Calculated properties

When FrCsIn2S4 (space group No. 5) is calculated with vdW-DF-cx (remark: doubtful: it includes the strain energy of another functional's geometry), the energy of mixing from FrInS2 and CsInS2 in the C2/c structure is 0.592 meV/atom.